1. trigonal WTeCrO9 (P3m1, trigonal): DFT (PBE) conventional cell volume 159.6 Å³, number of formula units Z 1
2. monoclinic TiCu3O4 (C2/m, monoclinic): r²SCAN+U conventional cell volume (16 atoms) 189.8 Å³
3. trigonal WZrCaO6 (P312, trigonal): DFT (r2SCAN) conventional cell volume (9 atoms) 121.9 Å³
4. monoclinic InAl5N5As (Cm, monoclinic): MACE-MPA-0 (machine-learned potential) conventional cell volume (24 atoms) 311.9 Å³
5. orthorhombic MnAcN2 (Pmmn, orthorhombic): DFT (r2SCAN) conventional cell volume (8 atoms) 116.5 Å³
6. Al2InGaO6 (P-3m1): SevenNet-l3i5 (machine-learned potential) conventional cell volume (10 atoms) 105.7 Å³, volume per atom 10.57 Å³
7. tetragonal Al2GaFe3 (P4/mmm, tetragonal): DFT (PBEsol) conventional cell volume (6 atoms) 69.27 Å³
8. LiCuAl2 (P-3m1): DFT (r2SCAN) conventional cell volume (8 atoms) 114.9 Å³, volume per atom 14.36 Å³
9. PbCdZnO4 (Imma): DFT (r2SCAN) conventional cell volume (28 atoms) 377.2 Å³
10. trigonal W2V2Se7Te (P3m1, trigonal): PBE+D3(BJ) conventional cell volume (12 atoms) 240.8 Å³
11. trigonal Al4In2N3As3 (P3m1, trigonal): optB88-vdW conventional cell volume 223.8 Å³, number of atoms in the cell 12
12. W2IrRu (P4/mmm): BEEF-vdW conventional cell volume (4 atoms) 60.70 Å³
13. tetragonal MgScLa2Sb2 (P-4m2, tetragonal): r²SCAN+rVV10 conventional cell volume (Z = 1) 169.0 Å³
14. orthorhombic HgMnS2 (Pmc2_1, orthorhombic): HSE03 (remark: not the ground state) conventional cell volume 194.1 Å³, number of formula units Z 2, volume per atom 24.27 Å³
15. cubic InZr3N4 (Pm-3m, cubic): PET-MAD-S 1.6 (machine-learned potential) conventional cell volume 98.65 Å³, number of atoms in the cell 8
16. tetragonal Ga10Zn5Se12S8 (I-4, tetragonal): r²SCAN+rVV10 conventional cell volume 1560 Å³, number of formula units Z 2
17. orthorhombic NaH2N: DFT (PBEsol) conventional cell volume 720.5 Å³, number of atoms in the cell 64, volume per atom 11.26 Å³
18. tetragonal Al2InCu3 (P4/mmm, tetragonal): DFT (r2SCAN) conventional cell volume (Z = 1) 86.04 Å³
19. rhombohedral Cu3Y2As4 (R-3m, rhombohedral): r²SCAN+rVV10 conventional cell volume (hexagonal axes) 531.9 Å³, number of formula units Z 3
20. NbGa (Cmcm): hybrid DFT (HSE06) conventional cell volume 131.2 Å³, number of formula units Z 4
21. tetragonal AuPtMg4 (I4/mcm, tetragonal): DFT (PBE) conventional cell volume (Z = 4) 482.9 Å³
22. monoclinic P (P2/m, monoclinic): r²SCAN+rVV10 conventional cell volume (4 atoms) 80.76 Å³
23. monoclinic HfAgTlTe3 (P2_1/m, monoclinic): DFT (PBEsol) conventional cell volume 343.3 Å³, number of formula units Z 2, volume per atom 28.61 Å³
24. orthorhombic MnGeO4 (Cmmm, orthorhombic): SevenNet-l3i5 (machine-learned potential) (remark: not the ground state) conventional cell volume (12 atoms) 118.2 Å³
25. cubic InN: r²SCAN+D3(BJ) conventional cell volume (Z = 4) 123.6 Å³, volume per atom 15.45 Å³
26. CuNi4Al5 (P4/mmm): PET-OMat-S (machine-learned potential) conventional cell volume 122.4 Å³, number of atoms in the cell 10
27. tetragonal AlAg2LaMg (I-4m2, tetragonal): PET-OMat-S (machine-learned potential) conventional cell volume 229.2 Å³, number of atoms in the cell 10
28. triclinic GaAl3Ca4As4O4 (P1, triclinic): MACE-MPA-0 (machine-learned potential) conventional cell volume 317.9 Å³, number of atoms in the cell 16, volume per atom 19.87 Å³
29. SnP2Se2S4 (P1): rev-vdW-DF2 conventional cell volume 214.2 Å³, number of formula units Z 1, volume per atom 23.80 Å³
30. Ta3Pt2 (I4/mmm): EAM (force field) (remark: doubtful: it relaxed to a cell whose proportions differ from the given one's by over 8%) conventional cell volume (10 atoms) 173.5 Å³
31. cubic NiInSb (F-43m, cubic): DFT (PBEsol) conventional cell volume (12 atoms) 236.6 Å³
32. trigonal Mo3Hf13N16 (P3m1, trigonal): DFT (r2SCAN) conventional cell volume 362.9 Å³, number of atoms in the cell 32